DFT-r2SCAN run on Mn2CrO5 (P-1) finished: ΔE_hull = 34 meV per atom, cohesive energy E_c = 5.16 eV/atom, ρ_calc = 5.10 g cm⁻³
r2SCAN+rVV10 run on C16H14N4O6 (C2/c) finished: ΔE_hull = 230 meV per atom, cohesive energy E_c = 5.12 eV/atom, ρ_calc = 1.67 g cm⁻³
DFT-r2SCAN run on Fr3LiIrO4 (C2/c) finished: ΔE_hull = 0.0 meV per atom, ρ_calc = 7.89 g cm⁻³, formation energy per atom including spin-orbit coupling = -1.409 eV/atom
r2SCAN+rVV10 run on Fr2TiTe3 (Cmcm) finished: ΔE_hull = 0.0 meV per atom, ρ_calc = 5.62 g cm⁻³, formation energy per atom including spin-orbit coupling = -1.108 eV/atom
r2SCAN+rVV10 run on CsRb2SrBr5 (Immm) finished: ΔE_hull = 60 meV per atom, cohesive energy E_c = 3.41 eV/atom, ρ_calc = 3.44 g cm⁻³
DFT-r2SCAN run on Cu2Al2TeSe3 (C2) finished: ΔE_hull = 16 meV per atom, cohesive energy E_c = 3.76 eV/atom, ρ_calc = 4.93 g cm⁻³, formation energy per atom including spin-orbit coupling = -0.651 eV/atom
r2SCAN+rVV10 run on RbBaPSe4 (P21/m) finished: ΔE_hull = 0.0 meV per atom, cohesive energy E_c = 3.72 eV/atom, ρ_calc = 4.30 g cm⁻³
r2SCAN+rVV10 run on Rb2PrErTe4 (P2/m) (remark: 4f levels left out) finished: ΔE_hull = 7 meV per atom, ρ_calc = 5.44 g cm⁻³, formation energy per atom including spin-orbit coupling = -1.631 eV/atom
DFT-r2SCAN run on Li4PuO4 (C2/m) finished: ΔE_hull = 98 meV per atom, cohesive energy E_c = 4.74 eV/atom, ρ_calc = 5.29 g cm⁻³, formation energy per atom including spin-orbit coupling = -2.431 eV/atom
r2SCAN+rVV10 run on TlAuH2Cl8 (P-1) finished: ΔE_hull = 10 meV per atom, cohesive energy E_c = 2.44 eV/atom, ρ_calc = 3.86 g cm⁻³, formation energy per atom including spin-orbit coupling = -0.664 eV/atom
r2SCAN+rVV10 run on GaH4Br (P1) finished: ΔE_hull = 89 meV per atom, cohesive energy E_c = 2.43 eV/atom, ρ_calc = 2.45 g cm⁻³
r2SCAN+rVV10 run on PS2 (C2) finished: ΔE_hull = 98 meV per atom, cohesive energy E_c = 3.35 eV/atom, ρ_calc = 2.29 g cm⁻³
DFT-r2SCAN run on CrNb3Se6 (P1) finished: ΔE_hull = 80 meV per atom, cohesive energy E_c = 4.74 eV/atom, ρ_calc = 6.35 g cm⁻³
r2SCAN+U run on KTl2V3F12 (R-3m) finished: ΔE_hull = 5 meV per atom, ρ_calc = 4.85 g cm⁻³, formation energy per atom including spin-orbit coupling = -2.933 eV/atom
r2SCAN+U+rVV10 run on RbMn2PuCl8 (R32) finished: ΔE_hull = 130 meV per atom, ρ_calc = 3.56 g cm⁻³, formation energy per atom including spin-orbit coupling = -1.879 eV/atom
DFT-r2SCAN run on Ag3FeF8 (P1) finished: ΔE_hull = 71 meV per atom, cohesive energy E_c = 3.36 eV/atom, ρ_calc = 4.48 g cm⁻³